Computed values

* Ag₇Y₂ [Cmcm]: r²SCAN Drude plasma frequency 3.36 eV, vF,rms 3.60 ×10⁵ m/s, resistivity–mean free path product (ρλ) 17.8 ×10⁻¹⁶ Ω m², minimum plasma frequency 2.80 eV, maximum plasma frequency 3.76 eV, product of resistivity and electron mean free path along the most favourable axis 15.4 ×10⁻¹⁶ Ω m²
* Sr3Al2As4 [C2/c], (110) surface, ending in Sr over As: r2SCAN+rVV10 surface energy γ 0.88 J/m²
* monoclinic BiBa₂SbO₆, hole carriers: r2SCAN+SOC Seebeck coefficient α for a doping density of 1e+18/cm³ at 300 K 596 uV/K, Seebeck coefficient α for a doping density of 1e+19/cm³ at 300 K 399 uV/K, Seebeck coefficient α for a doping density of 1e+20/cm³ at 300 K 213 uV/K, Seebeck coefficient α for a doping density of 1e+21/cm³ at 300 K 71 uV/K
* RuZn6 [Fm-3m]: r2SCAN+SOC DOS within ~0.4 eV of EF 0.331 states/eV per atom
* SrMg4Pt [Pmma]: r²SCAN formation energy per atom -0.45 eV per atom
* YRu [P63/mmc]: r²SCAN ε2 at 0.5 eV excluding the intraband (Drude) term 7.4, ε2 at 0.75 eV excluding the intraband (Drude) term 9.8, ε2 at 1 eV excluding the intraband (Drude) term 12, ε2 at 1.25 eV excluding the intraband (Drude) term 12, ε2 at 1.5 eV excluding the intraband (Drude) term 9.7, ε2 at 2 eV excluding the intraband (Drude) term 21
* PdFeBr₆ [C2/m]: r2SCAN+U+rVV10 formation energy per atom -0.44 eV per atom
* Zn(HSeO₃)₂·2H₂O [P2₁/c], hole carriers: r2SCAN+SOC (remark: The holes are so heavy that they may hop rather than move in bands, which the calculation assumes) peak thermoelectric power factor per relaxation time at 300 K 11 ×10¹⁰ W/(m K² s), peak thermoelectric power factor per relaxation time at 600 K 10 ×10¹⁰ W/(m K² s), peak thermoelectric power factor per relaxation time at 900 K 11 ×10¹⁰ W/(m K² s)
* orthorhombic BaTiO₃ (010) grown on ZnSe (110): r2SCAN+rVV10 with HSE06 band edges valence band lineup (BaTiO₃ measured from ZnSe) -2.64 eV, conduction band lineup (BaTiO₃ measured from ZnSe) -1.46 eV
* MnCuS₂ [Pmma]: r²SCAN average Cu Bader charge 0.55 e, average Mn Bader charge 1.31 e, average S Bader charge -0.93 e
* Ti₅N₂ [C2/c]: r²SCAN ε2 at 3 eV excluding the intraband (Drude) term 14, ε2 at 5 eV excluding the intraband (Drude) term 7.4
* MgNi3B2 [P6422]: r²SCAN absolute value of eQV_zz/h at the boron nucleus 0.631 MHz, B NQR frequency ν_NQR (highest line) 0.352 MHz
* Pd₈Ti₂P [Immm]: r²SCAN titanium 3d occupation number per atom 2.6, DOS-weighted average of E − EF over occupied Ti 3d states -2.60 eV, palladium 4d occupation number per atom 9.2, DOS-weighted average of E − EF over occupied Pd 4d states -3.52 eV, phosphorus 3p occupation number per atom 3.5, DOS-weighted average of E − EF over occupied P 3p states -5.43 eV
* AgZn2GaO4 [I-42m], Ni on Zn's site: r2SCAN with HSE06 band edges (remark: further charges may be stable) N_unpaired (q = +1) 3, N_unpaired (q = 0) 2
* GeSb2Te4 [R3m]: r2SCAN+rVV10 with HSE06 band edges (remark: Its two limits cross in one growth, so at every Fermi level some native defect's formation energy is below zero, and by these energies the crystal would disorder or decompose in that growth) p-type Fermi-level pinning energy relative to the valence band maximum -0.04 eV, n-type doping limit below the CBM 0.56 eV
* Ra₂CmMoO₆ [I4/mmm]: r2SCAN+U shifted to the HSE06 gap index of refraction at 589 nm for light polarized perpendicular to the c-axis 2.45, refractive index at 589 nm for light polarized along c 2.56